At the PBEsol level, Pd2Ni3GeSi3 in Amm2 shows a cell volume (Z = 2) of 230.2 Å³. At the r2SCAN level, RbAlSbH in P63mc shows a cell volume of 220.9 Å³ and a number of formula units Z of 2. At the r2SCAN level, Pd4Te in No. 43 shows a cell volume of 662.4 Å³ and a number of atoms in the cell of 40. According to r2SCAN, GaCu2Te3 in No. 9 has a cell volume (24 atoms) of 634.6 Å³. According to PBE, MgHgSeTe in No. 160 has a cell volume (hexagonal axes, 12 atoms) of 388.3 Å³ and a volume per atom of 32.36 Å³. At the GAM level, VTaSi2As2 in No. 99 shows a cell volume of 86.16 Å³ and a number of formula units Z of 1. At the optB86b-vdW level, Co3Lu in No. 166 shows a cell volume (hexagonal axes, Z = 9) of 491.8 Å³ and a volume per atom of 13.66 Å³. According to HSE12s, AgAu in No. 187 has a cell volume of 44.30 Å³ and a number of formula units Z of 1. According to PBE+D3(BJ), ZrHfSe2Te2 in No. 12 has a cell volume of 321.0 Å³ and a number of atoms in the cell of 12. According to PBEsol, CuK5Se3 in No. 189 has a cell volume of 312.9 Å³ and a number of atoms in the cell of 9. At the r2SCAN level, PdRb2F6 in No. 225 shows a cell volume of 617.5 Å³ and a number of formula units Z of 4. According to r2SCAN, Cu4Sr3Si2 in No. 12 has a cell volume (18 atoms) of 379.4 Å³. According to r2SCAN, W3Sc2Si4 in No. 62 has a cell volume of 557.6 Å³, a number of atoms in the cell of 36 and a volume per atom of 15.49 Å³. At the PBE level, Ga2CS in No. 160 shows a cell volume (hexagonal axes, 12 atoms) of 199.1 Å³. According to AM05, Cs5F4I in C2/m has a cell volume of 682.9 Å³, a number of atoms in the cell of 20 and a volume per atom of 34.14 Å³. According to r2SCAN, InAu3Mg2Ac3 in No. 38 has a cell volume of 493.9 Å³ and a number of atoms in the cell of 18.